Within r2SCAN+rVV10, V2Mo2O11 (P-1, No. 2) is found to have a volume of the unit cell (Z = 4) of 752.4 Å³ and a volume per atom of 12.54 Å³.